Computed values

With r2SCAN+SOC, we obtain for MgCd2ZnTe4 (R3m) a conventional cell volume (hexagonal axes) of 796.1 Å³ and a number of formula units Z of 3.
With PET-MAD-S 1.6+D3(BJ) (machine-learned potential), we obtain for CdZnSeTe (No. 6) a conventional cell volume of 224.4 Å³ and a number of formula units Z of 2.